DFT results

Co4Ni4Rh in I4/mmm
functional: r²SCAN
volume of the conventional unit cell: 199.1 Å³
number of formula units Z: 2

SrGa2I4 in Cmcm
functional: r2SCAN+rVV10
volume of the conventional unit cell (28 atoms): 1012 Å³

CaCo3Mn4O12 in Im-3
functional: PBE+U
volume of the conventional unit cell (40 atoms): 407.6 Å³
volume per atom: 10.19 Å³

Y2Cu3In in Fmmm
functional: r²SCAN
volume of the conventional unit cell: 970.1 Å³
number of formula units Z: 8

CsCd3ScS5 in R3m
functional: r²SCAN
volume of the conventional unit cell (hexagonal axes): 772.2 Å³
number of atoms in the cell: 30

BaCeCrN4 in P2_1/m
functional: r²SCAN
volume of the conventional unit cell (14 atoms): 231.1 Å³
volume per atom: 16.51 Å³

PaVO5 in Pbcm
functional: r2SCAN+U
volume of the conventional unit cell (28 atoms): 376.9 Å³

AgCuO in Cmme
functional: r²SCAN
volume of the conventional unit cell: 181.1 Å³
number of formula units Z: 4

NaLiAu2P2 in P-3m1
functional: GGA-PBE
volume of the conventional unit cell: 120.0 Å³
number of formula units Z: 1

Cu5AlO4 in P4/mmm
functional: r²SCAN
volume of the conventional unit cell (Z = 1): 107.7 Å³

MgO in Fm-3m
functional: r2SCAN+rVV10
volume of the conventional unit cell: 73.36 Å³
number of formula units Z: 4
volume per atom: 9.170 Å³

Cr9Si2O15(CH3)2(BO3) in P-1
functional: r2SCAN+U+rVV10
volume of the conventional unit cell (Z = 2): 782.0 Å³

Rb2AgC3 in R3m
functional: r²SCAN
volume of the conventional unit cell (hexagonal axes, 36 atoms): 1067 Å³
volume per atom: 29.64 Å³

Fr4Ca3Cl10 in I4/mmm
functional: r2SCAN+rVV10
volume of the conventional unit cell (Z = 2): 1125 Å³

LiGa2Al4SnAs7 in R3m
functional: r²SCAN
volume of the conventional unit cell (hexagonal axes): 1054 Å³
number of atoms in the cell: 45
volume per atom: 23.42 Å³

HfSeTe in P3m1
functional: PBE+D3(BJ)
volume of the conventional unit cell: 79.41 Å³
number of formula units Z: 1